[r²SCAN] triclinic CdAuCuGeS3Te (space group P1): unit cell volume (Z = 1) = 185.5 Å³, volume per atom = 23.18 Å³
[r²SCAN] ScB12 (space group Fm-3m): unit-cell volume = 405.1 Å³, number of atoms in the cell = 52